Computed values

According to AMSET (r²SCAN's bands fitted to HSE06's, with spin-orbit coupling), BeICl (I2_12_12_1, #24) (temperature: 300, bands: hse06, carriers: holes, doping: 19) has a polar optical phonon (POP) fraction of intrinsic hole scattering at room temperature of 90 %, a hole POP scattering rate at room temperature (undoped crystal) of 71.8 per ps and a Seebeck coefficient calculated with AMSET at room temperature and a hole concentration of 10¹⁹ cm⁻³ of 361 uV/K.

According to AMSET without the carriers' screening of phonons (r²SCAN's bands fitted to HSE06's, with spin-orbit coupling), Sr2CdN2 (I4/mmm, #139) (temperature: 300, bands: hse06, carriers: holes, doping: 19) has a polar optical phonon (POP) fraction of intrinsic hole scattering at room temperature of 94 %, a hole POP scattering rate at room temperature (undoped crystal) of 89.3 per ps, an AMSET electrical conductivity at room temperature for a hole concentration of 10¹⁹ cm⁻³ of 19 S/cm and a Seebeck coefficient calculated with AMSET at room temperature and a hole concentration of 10¹⁹ cm⁻³ of 353 uV/K.